Simulation summary

r²SCAN+rVV10 run on NaTc12Br25 (#2) finished: elastic stiffness constant C45 = 0.6 GPa, elastic stiffness constant C46 = 1.8 GPa, elastic stiffness constant C56 = 3.5 GPa
r²SCAN+rVV10 run on C3H9Li2NO7S (P-1) finished: elastic stiffness constant C45 = 0.9 GPa, elastic stiffness constant C46 = -2.1 GPa, elastic stiffness constant C56 = 6.3 GPa
r²SCAN+rVV10 run on Nb3BrCl7 (#8) finished: elastic stiffness constant C11 = 110 GPa, elastic stiffness constant C12 = 29.2 GPa, elastic stiffness constant C13 = 8.2 GPa, elastic stiffness constant C22 = 109 GPa, elastic stiffness constant C23 = 8.4 GPa, elastic stiffness constant C33 = 29.1 GPa
r²SCAN+rVV10 run on C2H2N6 (#14) finished: elastic stiffness constant C11 = 24.9 GPa, elastic stiffness constant C12 = 6.5 GPa, elastic stiffness constant C13 = 17.0 GPa, elastic stiffness constant C22 = 123 GPa, elastic stiffness constant C23 = 28.0 GPa, elastic stiffness constant C33 = 49.2 GPa
DFT-r2SCAN run on polar orthorhombic HfO2 (#29) finished: elastic stiffness constant C11 = 389 GPa, elastic stiffness constant C12 = 148 GPa, elastic stiffness constant C13 = 112 GPa, elastic stiffness constant C22 = 418 GPa, elastic stiffness constant C23 = 133 GPa, elastic stiffness constant C33 = 411 GPa
DFT-r2SCAN run on LiSrGaN2 (#12) finished: elastic stiffness constant C46 = 2.5 GPa
DFT-r2SCAN run on Ag4ZnAl7 (#164) finished: elastic stiffness constant C11 = 128 GPa, elastic stiffness constant C12 = 72.9 GPa, elastic stiffness constant C13 = 76.9 GPa, elastic stiffness constant C33 = 181 GPa, elastic stiffness constant C44 = 50.3 GPa, elastic stiffness constant C14 = -5.6 GPa
DFT-r2SCAN run on Zr2VS4 (#12) finished: elastic stiffness constant C46 = -2.5 GPa
r²SCAN+U run on Fe4Ti2O9 (#2) finished: elastic stiffness constant C45 = -0.5 GPa, elastic stiffness constant C46 = -5.2 GPa, elastic stiffness constant C56 = -3.9 GPa
DFT-r2SCAN run on ScCuAl (#74) finished: elastic stiffness constant C44 = 68.5 GPa, elastic stiffness constant C55 = 66.0 GPa, elastic stiffness constant C66 = 62.3 GPa
r²SCAN+U+rVV10 run on Fe7Sb10O18Cl8 (#2) finished: elastic stiffness constant C44 = 22.5 GPa, elastic stiffness constant C55 = 26.7 GPa, elastic stiffness constant C66 = 22.9 GPa, elastic stiffness constant C14 = -12.0 GPa, elastic stiffness constant C15 = 8.0 GPa, elastic stiffness constant C16 = -13.5 GPa
DFT-r2SCAN run on Rb(H2SO4)(HSO4) (#14) finished: elastic stiffness constant C44 = 5.4 GPa, elastic stiffness constant C55 = 6.2 GPa, elastic stiffness constant C66 = 9.1 GPa, elastic stiffness constant C15 = -2.0 GPa, elastic stiffness constant C25 = -1.5 GPa, elastic stiffness constant C35 = 0.1 GPa